DFT results

When Cl on O's site in La2SiO5 in C2/c (site 8f at 0.02 0.09 0.89) is calculated with r2SCAN with HSE06 band edges (remark: further charges may be stable), the number of unpaired electrons in the +1 charge state is 0.00 and the number of unpaired electrons in the 0 charge state is 1.

We ran DFT-r2SCAN on the neutral V(U) defect in URuB4 in Cmmm, #65 (U-rich conditions) and found that its formation energy before relaxation is 4.42 eV and its change in net magnetisation is 1.9 μB.

When BaMnBr5 in C2/c, #15 is calculated with r2SCAN+U+rVV10 shifted to the HSE06 gap, the RI (long-wavelength limit) is 2.28, the high-frequency dielectric constant ε∞ is 5.22, the n at 589 nm is 2.54, the long-wavelength refractive-index anisotropy is 0.449, the birefringence Δn at 589 nm is 0.937 and the direct optical absorption onset E_onset at 1 μm⁻¹ is 1.51 eV.

We ran DFT-r2SCAN on AgCuF4 in P21/c, #14 (temp. 300 K) and found that its cubic-to-harmonic force ratio in percent at classical thermal displacements is 24, its four-phonon percentage of the total scattering rate of heat-carrying phonons is 13 and its Wigner coherence term as a percentage of total κL is 19.